Calculated properties

1. GdGaF$_{6}$ (space group R$\bar{3}$): DFT-r2SCAN conventional cell volume (hexagonal axes) 363.1 Å³, number of atoms in the cell 24
2. RbCo$_{2}$As$_{2}$ (space group I4/mmm): DFT-r2SCAN unit-cell volume 202.0 Å³, number of formula units Z 2
3. Pt$_{6}$AgSb (space group Fm$\bar{3}$m): SG4 volume of the unit cell (Z = 4) 502.4 Å³
4. MgTiIrGa (space group F$\bar{4}$3m): PET-OMAD-S (machine-learned potential) cell volume 237.2 Å³, number of atoms in the cell 16, volume per atom 14.82 Å³
5. Pt2Au3 (space group R-3m): r2SCAN+rVV10 volume of the unit cell (hexagonal axes, Z = 3) 244.6 Å³, volume per atom 16.31 Å³
6. SnPt$_{2}$S$_{2}$Se$_{4}$ (space group C2): rVV10 volume of the unit cell 421.5 Å³, number of formula units Z 2
7. Sr$_{2}$MgAg$_{6}$ (space group P$\bar{3}$m1): DFT-r2SCAN cell volume V 208.6 Å³, number of formula units Z 1
8. Cd$_{2}$SSe (space group I$\bar{4}$2d): DFT-r2SCAN conventional cell volume 432.8 Å³, number of formula units Z 4, volume per atom 27.05 Å³